DFT results

Sn2Zn2Sb3P [#5] by r2SCAN+rVV10 → vibrational free energy (50 K) 27 meV/atom, vibrational free energy (100 K) 21 meV/atom, vibrational free energy (298 K) -37 meV/atom, vibrational free energy (600 K) -186 meV/atom, vibrational free energy (1000 K) -444 meV/atom
Hg2GeSiP4 [#82] by r2SCAN → vibrational free energy (50 K) 42 meV/atom, vibrational free energy (100 K) 38 meV/atom, vibrational free energy (200 K) 19 meV/atom, vibrational free energy (298 K) -8 meV/atom, vibrational free energy (600 K) -133 meV/atom, vibrational free energy (1000 K) -356 meV/atom
TbS [Fm-3m] by r2SCAN → vibrational free energy (50 K) 33 meV/atom, vibrational free energy (100 K) 29 meV/atom, vibrational free energy (200 K) 10 meV/atom, vibrational free energy (298 K) -20 meV/atom, vibrational free energy (600 K) -154 meV/atom, vibrational free energy (1000 K) -391 meV/atom
ZnGeO3 [C2/c] by r2SCAN → vibrational free energy (50 K) 70 meV/atom, vibrational free energy (100 K) 68 meV/atom, vibrational free energy (200 K) 59 meV/atom, vibrational free energy (298 K) 43 meV/atom, vibrational free energy (600 K) -43 meV/atom, vibrational free energy (1000 K) -211 meV/atom
lithium gadolinium borate (Li6Gd(BO3)3) [#14] by r2SCAN → vibrational free energy (50 K) 93 meV/atom, vibrational free energy (100 K) 92 meV/atom, vibrational free energy (200 K) 86 meV/atom, vibrational free energy (298 K) 73 meV/atom, vibrational free energy (600 K) 4 meV/atom, vibrational free energy (1000 K) -140 meV/atom